| Formula | Symmetry | System | Theory | Remark | Result |
|---|---|---|---|---|---|
| K-phase YSiO2N | C2/c | N-on-O antisite defect (NO), site (0.16, 0.48, 0.7), multiplicity 8, Wyckoff letter f | r2SCAN with HSE06 band edges | By its imaginary polar vibration the perfect crystal would distort at 0 K, and these numbers are for the undistorted form | unpaired electron count at charge +1 2; unpaired electron count at charge 0 1; unpaired electron count at charge -1 0.00 |
| Bi2MgO4 | C2/m | N on O's site, site 4i at 0.17 0 0.81 | r2SCAN with HSE06 band edges | - | unpaired electron count at charge +3 0.00; unpaired electron count at charge +2 1; unpaired electron count at charge +1 0.00; unpaired electron count at charge -1 0.00 |
| K3AlP2 | P-1 | C atom occupying a P lattice site (CP), 2i site at (0.28, 0.78, 0.86) | r2SCAN+rVV10 with HSE06 band edges | - | unpaired electron count at charge +2 1; unpaired electron count at charge +1 0.00; unpaired electron count at charge 0 1; unpaired electron count at charge -1 0.00 |
| chalcopyrite AgGaS2 | I-42d | Ga on S's site | r2SCAN with HSE06 band edges | further charges may be stable | unpaired electron count at charge +3 0.00; unpaired electron count at charge +1 0.00; unpaired electron count at charge 0 1; unpaired electron count at charge -1 0.00 |
| alpha-BiAsO4 | - | vanadium atom occupying a Bi lattice site | r2SCAN with HSE06 band edges | - | unpaired electron count at charge +2 0.00; unpaired electron count at charge +1 1; unpaired electron count at charge 0 2; unpaired electron count at charge -2 0.00; unpaired electron count at charge -3 1; unpaired electron count at charge -4 0.00 |
| SrGaTaO5 | C2/c | Fe atom occupying a Ta lattice site (FeTa) | r2SCAN with HSE06 band edges | - | unpaired electron count at charge +1 4; unpaired electron count at charge 0 3; unpaired electron count at charge -2 5; unpaired electron count at charge -3 4 |
| Ga5P3Se3 | Pmm2 | F atom occupying a Se lattice site (FSe), on the 1b lattice site at 0, 0.5, 0.26 | r2SCAN with HSE06 band edges | - | unpaired electron count at charge +1 0.00; unpaired electron count at charge 0 1; unpaired electron count at charge -1 0.00 |
| Ba2InO3F | P4/nmm | O-on-F antisite defect (OF) | r2SCAN with HSE06 band edges | further charges may be stable | unpaired electron count at charge 0 1; unpaired electron count at charge -1 0.00 |
| CaCu2S2 | P-3m1 | Co atom occupying a Cu lattice site (CoCu) | r2SCAN with HSE06 band edges | further charges may be stable | unpaired electron count at charge +1 3; unpaired electron count at charge 0 2 |
| beta-Li3TaO4 | C2/c | Mn atom occupying a Li lattice site (MnLi), site (0.18, 0.38, 0.36), multiplicity 8, Wyckoff letter f | r2SCAN with HSE06 band edges | - | unpaired electron count at charge -4 2 |
| defect chalcopyrite CdAl2Te4 | I-4 | Cd on Al's site, site 2c at 0 0.5 0.25 | r2SCAN+rVV10 with HSE06 band edges | further charges may be stable | unpaired electron count at charge 0 1; unpaired electron count at charge -1 0.00 |
| monoclinic Cu2SiS3 | - | S-on-Si antisite defect (SSi) | r2SCAN with HSE06 band edges | - | unpaired electron count at charge 0 0.00; unpaired electron count at charge -1 1; unpaired electron count at charge -2 0.00 |